Calculated properties

* BeNiF6 (space group Pbca, no. 61): r²SCAN+rVV10 magnetic moment per atom 0.0 μB per atom